{"compound": "As2MnZr6", "space_group": "P-62m", "method": "r²SCAN", "hull distance [meV atom⁻¹]": 50, "energy of cohesion [eV per atom]": 5.50, "N(E_F) [per eV per atom]": 0.61, "bare linear specific-heat coefficient γ_b [mJ/(mol K²)]": 12.87, "mass density [g/cm3]": 6.98}
{"compound": "GeLaMg2Pt", "space_group": "I4mm", "method": "r²SCAN", "hull distance [meV atom⁻¹]": 0.0, "energy of cohesion [eV per atom]": 4.23, "N(E_F) [per eV per atom]": 0.35, "bare linear specific-heat coefficient γ_b [mJ/(mol K²)]": 4.15, "mass density [g/cm3]": 6.93, "SOC-corrected formation energy [eV per atom]": -0.833}
{"compound": "AgPd2Zn", "space_group": "P4/mmm", "method": "r²SCAN", "hull distance [meV atom⁻¹]": 0.0, "energy of cohesion [eV per atom]": 3.52, "N(E_F) [per eV per atom]": 0.23, "bare linear specific-heat coefficient γ_b [mJ/(mol K²)]": 2.16, "mass density [g/cm3]": 10.69}
{"compound": "BiPtS", "space_group": "P213", "method": "r²SCAN", "hull distance [meV atom⁻¹]": 57, "energy of cohesion [eV per atom]": 4.00, "N(E_F) [per eV per atom]": 0.47, "bare linear specific-heat coefficient γ_b [mJ/(mol K²)]": 3.36, "mass density [g/cm3]": 11.3, "SOC-corrected formation energy [eV per atom]": -0.293}
{"compound": "ordered Ba0.5Ca0.5Ga2", "space_group": "Immm", "method": "r²SCAN", "hull distance [meV atom⁻¹]": 47, "energy of cohesion [eV per atom]": 3.12, "N(E_F) [per eV per atom]": 0.42, "bare linear specific-heat coefficient γ_b [mJ/(mol K²)]": 3.00, "mass density [g/cm3]": 4.83}
{"compound": "τ-boride B6Co20Ti3", "method": "r²SCAN", "hull distance [meV atom⁻¹]": 77, "energy of cohesion [eV per atom]": 5.29, "N(E_F) [per eV per atom]": 0.58, "bare linear specific-heat coefficient γ_b [mJ/(mol K²)]": 39.4, "mass density [g/cm3]": 8.05}
{"compound": "C2Nb4Si", "space_group": "Cmcm", "method": "r²SCAN", "hull distance [meV atom⁻¹]": 53, "energy of cohesion [eV per atom]": 7.18, "N(E_F) [per eV per atom]": 0.36, "bare linear specific-heat coefficient γ_b [mJ/(mol K²)]": 5.88, "mass density [g/cm3]": 7.37}
{"compound": "PdAu2Ga8", "space_group": "C2/m", "method": "r²SCAN", "hull distance [meV atom⁻¹]": 93, "energy of cohesion [eV per atom]": 3.22, "N(E_F) [per eV per atom]": 0.31, "bare linear specific-heat coefficient γ_b [mJ/(mol K²)]": 8.1, "mass density [g/cm3]": 9.01, "SOC-corrected formation energy [eV per atom]": -0.165}
{"compound": "Ce2O2P", "space_group": "P-3m1", "method": "r²SCAN", "hull distance [meV atom⁻¹]": 0.0, "energy of cohesion [eV per atom]": 6.39, "N(E_F) [per eV per atom]": 1.06, "bare linear specific-heat coefficient γ_b [mJ/(mol K²)]": 12.55, "mass density [g/cm3]": 6.22}
{"compound": "BrI5In5", "space_group": "C2/m", "method": "r2SCAN+rVV10", "hull distance [meV atom⁻¹]": 90, "energy of cohesion [eV per atom]": 2.50, "N(E_F) [per eV per atom]": 0.26, "bare linear specific-heat coefficient γ_b [mJ/(mol K²)]": 6.7, "mass density [g/cm3]": 4.97, "SOC-corrected formation energy [eV per atom]": -0.484}
{"compound": "Tb2FeC4", "space_group": "Ibam", "method": "r²SCAN", "hull distance [meV atom⁻¹]": 2, "N(E_F) [per eV per atom]": 0.04, "bare linear specific-heat coefficient γ_b [mJ/(mol K²)]": 0.63, "mass density [g/cm3]": 7.70, "net moment of the non-4f electrons [μB per formula unit]": 0.00}
{"compound": "Mg6PtIn2", "space_group": "P-62m", "method": "r²SCAN", "hull distance [meV atom⁻¹]": 0.0, "energy of cohesion [eV per atom]": 2.66, "N(E_F) [per eV per atom]": 0.35, "bare linear specific-heat coefficient γ_b [mJ/(mol K²)]": 7.38, "mass density [g/cm3]": 4.98, "SOC-corrected formation energy [eV per atom]": -0.349}
{"compound": "AgZn3", "space_group": "Pmmn", "method": "r²SCAN", "hull distance [meV atom⁻¹]": 1, "energy of cohesion [eV per atom]": 1.86, "N(E_F) [per eV per atom]": 0.21, "bare linear specific-heat coefficient γ_b [mJ/(mol K²)]": 2.00, "mass density [g/cm3]": 8.54}
{"compound": "Ga2Mg3Ru", "space_group": "Immm", "method": "r²SCAN", "hull distance [meV atom⁻¹]": 37, "energy of cohesion [eV per atom]": 3.06, "N(E_F) [per eV per atom]": 0.35, "bare linear specific-heat coefficient γ_b [mJ/(mol K²)]": 4.92, "mass density [g/cm3]": 4.90}
{"compound": "B2Fe2Ni", "space_group": "Cmmm", "method": "r²SCAN", "hull distance [meV atom⁻¹]": 106, "energy of cohesion [eV per atom]": 5.43, "N(E_F) [per eV per atom]": 0.57, "bare linear specific-heat coefficient γ_b [mJ/(mol K²)]": 6.65, "mass density [g/cm3]": 7.31}
{"compound": "Al2AuPdSr", "space_group": "P4/nmm", "method": "r²SCAN", "hull distance [meV atom⁻¹]": 78, "energy of cohesion [eV per atom]": 4.00, "N(E_F) [per eV per atom]": 0.52, "bare linear specific-heat coefficient γ_b [mJ/(mol K²)]": 6.10, "mass density [g/cm3]": 7.12, "SOC-corrected formation energy [eV per atom]": -0.710}
{"compound": "BiPd2Sb", "space_group": "Pbcm", "method": "r²SCAN", "hull distance [meV atom⁻¹]": 0.0, "energy of cohesion [eV per atom]": 3.63, "N(E_F) [per eV per atom]": 0.43, "bare linear specific-heat coefficient γ_b [mJ/(mol K²)]": 4.04, "mass density [g/cm3]": 10.43, "SOC-corrected formation energy [eV per atom]": -0.341}
{"compound": "Hf2IrMo", "space_group": "P4/mmm", "method": "r²SCAN", "hull distance [meV atom⁻¹]": 25, "energy of cohesion [eV per atom]": 7.00, "N(E_F) [per eV per atom]": 0.67, "bare linear specific-heat coefficient γ_b [mJ/(mol K²)]": 6.36, "mass density [g/cm3]": 15.28, "SOC-corrected formation energy [eV per atom]": -0.636}
{"compound": "SScSe", "space_group": "P21", "method": "r²SCAN", "hull distance [meV atom⁻¹]": 119, "energy of cohesion [eV per atom]": 4.82, "N(E_F) [per eV per atom]": 0.06, "bare linear specific-heat coefficient γ_b [mJ/(mol K²)]": 0.45, "mass density [g/cm3]": 4.13}
{"compound": "Ba3P2Rh7", "space_group": "R-3m", "method": "r²SCAN", "hull distance [meV atom⁻¹]": 0.0, "energy of cohesion [eV per atom]": 4.88, "N(E_F) [per eV per atom]": 0.61, "bare linear specific-heat coefficient γ_b [mJ/(mol K²)]": 17.4, "mass density [g/cm3]": 8.58}
{"compound": "URhIn5", "space_group": "P4/mmm", "method": "r²SCAN", "hull distance [meV atom⁻¹]": 0.0, "energy of cohesion [eV per atom]": 3.69, "N(E_F) [per eV per atom]": 0.37, "bare linear specific-heat coefficient γ_b [mJ/(mol K²)]": 6.16, "mass density [g/cm3]": 9.39, "SOC-corrected formation energy [eV per atom]": -0.416}
{"compound": "Sc3O", "space_group": "P63/mcm", "method": "r²SCAN", "hull distance [meV atom⁻¹]": 32, "energy of cohesion [eV per atom]": 5.31, "N(E_F) [per eV per atom]": 0.78, "bare linear specific-heat coefficient γ_b [mJ/(mol K²)]": 7.32, "mass density [g/cm3]": 3.42}
{"compound": "HfZrAs", "space_group": "P-62m", "method": "r²SCAN", "hull distance [meV atom⁻¹]": 39, "energy of cohesion [eV per atom]": 5.92, "N(E_F) [per eV per atom]": 0.47, "bare linear specific-heat coefficient γ_b [mJ/(mol K²)]": 3.33, "mass density [g/cm3]": 9.83, "SOC-corrected formation energy [eV per atom]": -0.952}
{"compound": "AgCaCl6Rb2", "space_group": "P4/mmm", "method": "r2SCAN+rVV10", "hull distance [meV atom⁻¹]": 46, "energy of cohesion [eV per atom]": 3.45, "N(E_F) [per eV per atom]": 0.30, "bare linear specific-heat coefficient γ_b [mJ/(mol K²)]": 7.1, "mass density [g/cm3]": 3.13}